Simulation summary

* HgCdSBr in Cmmm: LAK lattice constant a 9.910 Å, lattice constant b 17.257 Å, lattice constant c 5.572 Å
* Pd<sub>5</sub>Pt in P-6m2: DFT-r2SCAN volume 15.1 Å³/atom
* a-Si<sub>0.08</sub>As<sub>0.16</sub>Te<sub>0.76</sub>: a learned potential density 5.333 g/cm³, number density 28.879 atoms/nm³, mean coordination 2.532
* RaBi<sub>2</sub>O<sub>6</sub> in P-31m: DFT-r2SCAN energy above hull 0.0 meV/atom, cohesive energy 4.04 eV/atom, density 7.52 g/cm³, formation energy with spin-orbit coupling -1.369 eV/atom
* Nb<sub>2</sub>Ru in I4/mmm, neutral Ru vacancy defect, 27-atom simulation cell: SOGGA density of states within about 0.4 eV of the Fermi level 0.910 states/eV per atom
* LuSc<sub>3</sub>O<sub>6</sub> in R-3m: DFT-r2SCAN volume 12.0 Å³/atom
* HgGeZn2Te4 in C2/m, on the lattice of HgSnZn2Te4: DFT-r2SCAN density of states within about 0.2 eV of the Fermi level 0.271 states/eV per atom
* Y<sub>3</sub>Mg<sub>2</sub>Ir<sub>2</sub>PdZn in Amm2: DFT-r2SCAN colour CIELAB (L*) 79, colour CIELAB (a*) 4, colour CIELAB (b*) 0.00, colour CIELAB (C*) 4
* Al5Sb3Te3 in Pmm2: Slack's formula on r2SCAN's elastic constants lattice thermal conductivity at 300 K by Slack's formula 3.2 W/(m K)
* AgMn(SeO<sub>4</sub>)<sub>2</sub> in P-1: DFT-r2SCAN energy above hull 94 meV/atom, cohesive energy 3.69 eV/atom, density 4.85 g/cm³
* C<sub>7</sub>H<sub>15</sub>BF<sub>3</sub>N<sub>3</sub>O<sub>3</sub>S in P-1: r2SCAN+rVV10 electrons per atom (filled shells, C 2p) 2.7, band centre from the valence band top (filled shells, C 2p) -5.06 eV, electrons per atom (filled shells, H 1s) 0.7, band centre from the valence band top (filled shells, H 1s) -4.37 eV, electrons per atom (filled shells, B 2p) 2.5, band centre from the valence band top (filled shells, B 2p) -0.91 eV
* Ta2PtSe6 in C2/m: r2SCAN+rVV10 mean interband ε2 from 800 to 2500 nm 4.8
* WFePt<sub>2</sub> in P4/mmm: DFT-r2SCAN sizes of spin moments (with spin-orbit coupling, Fe) 3.27 μB, sizes of spin moments (with spin-orbit coupling, Pt) 0.19 μB
* BaCaBi in P4/nmm: r2SCAN+rVV10 formation energy -0.98 eV/atom
* Pt3Cu3Ga2 in Pmmm: DFT-r2SCAN elastic constant (C11) 277 GPa, elastic constant (C12) 159 GPa, elastic constant (C13) 162 GPa, elastic constant (C22) 267 GPa, elastic constant (C23) 158 GPa, elastic constant (C33) 249 GPa
* film of PtCoO<sub>2</sub>(11-20) on TiW(100) [bcc (100)]: r2SCAN+rVV10 work of separation 4.15 J/m², shortest distance across 1.98 Å, contact potential 1.10 eV
* ThSb in Fm-3m: r2SCAN+rVV10 density 9.18 g/cm³, energy above competing phases -46 meV/atom, cohesive energy 5.66 eV/atom, states at Fermi level 0.73 per eV per atom
* Nb<sub>2</sub>Ir<sub>2</sub>Au in P4/mbm: DFT-r2SCAN elastic constant (C11) 269 GPa, elastic constant (C12) 206 GPa, elastic constant (C13) 192 GPa, elastic constant (C33) 352 GPa, elastic constant (C44) 86.6 GPa, elastic constant (C66) 65.7 GPa
* YFe<sub>2</sub>Al<sub>10</sub> in Cmcm: DFT-r2SCAN volume 15.4 Å³/atom
* Ca<sub>2</sub>RhPt<sub>3</sub>Ga<sub>4</sub> in P-4m2: DFT-r2SCAN formation energy -0.94 eV/atom
* Zr2NiP in P21/m: DFT-r2SCAN shear modulus 91.0 GPa, Young's modulus 230 GPa, Poisson ratio 0.26, density 6.77 g/cm³, hydrostatic bulk modulus 162 GPa, universal anisotropy index 0.13
* silver titanium phosphate (AgTi<sub>2</sub>(PO<sub>4</sub>)<sub>3</sub>) in R-3c: DFT-r2SCAN energy above hull 0.0 meV/atom, cohesive energy 5.72 eV/atom, density 3.49 g/cm³
* Ir<sub>3</sub>Co/Al<sub>2</sub>O<sub>3</sub> interface: DFT-r2SCAN (remark: a learned potential made the glass) work function of the parted electrode 5.03 eV, unrelaxed work of separation 1.51 J/m²
* PdAgZn<sub>4</sub> in C2/m: DFT-r2SCAN (remark: metallic, and in good metals electrons carry most of the heat) bulk over shear modulus 3.90, longitudinal sound speed 4.15 km/s, transverse sound speed 1.82 km/s, mean sound speed 2.05 km/s, Debye temperature 251 K, minimum lattice thermal conductivity 0.73 W/(m K)